Calculated properties

Crystal  Space group  System  expt.  Functional  Remark  Result
YCo2P2  P4/nmm  -  -  DFT (PBEsol)  -  atomic volume 13 Å³ per atom
K3NaSn3Se8  P4/nbm  -  K3NaSn3Se8 (tetragonal): band gap = 2.2 eV  HSE06 hybrid DFT  -  calculated band gap 2.4 eV
Ba2HfF8  Pnma  -  -  r2SCAN meta-GGA  -  shortest Hf–F bond length 2.06 angstrom; shortest Ba–F bond length 2.69 angstrom
MgRuIr6  P4/mmm  -  -  r2SCAN meta-GGA  -  mean Bader basin volume V_Bader of Mg 4.6 Å³; mean Bader basin volume V_Bader of Ru 12.2 Å³; mean Bader basin volume V_Bader of Ir 16.2 Å³
Sc2FeRh9  P4/mmm  -  -  r2SCAN meta-GGA  -  shear modulus of elasticity 101 GPa; elastic modulus 261 GPa; transverse contraction ratio 0.30; mass per unit volume 10.3 g/cm^3; incompressibility K 216 GPa; universal anisotropy index (5G_V/GR + KV/KR − 6) 0.79
Cs4Co3F10  P-1  -  -  r2SCAN+U  -  F a-axis RMS displacement at 298 K 0.135 angstrom; root mean square displacement (RMSD) of F along the crystallographic b axis at 298 K 0.134 angstrom; F c-axis RMS displacement at 298 K 0.152 angstrom
YInWO6  P42nm  holes  -  r2SCAN+SOC  -  Seebeck coefficient (1e+18 cm⁻³ doping, 300 K) 606 μV K⁻¹; Seebeck coefficient (1e+19 cm⁻³ doping, 300 K) 408 μV K⁻¹; Seebeck coefficient (1e+20 cm⁻³ doping, 300 K) 217 μV K⁻¹; Seebeck coefficient (1e+21 cm⁻³ doping, 300 K) 64 μV K⁻¹
Zr6MnGe2  P-62m  -  -  r2SCAN meta-GGA  metallic, and in good metals electrons carry most of the heat  K/G 1.94; longitudinal speed of sound 5.18 km/s; shear-wave speed cs 2.86 km/s; mean acoustic wave velocity 3.19 km/s; ΘD 349 K; κ_min 0.82 W/mK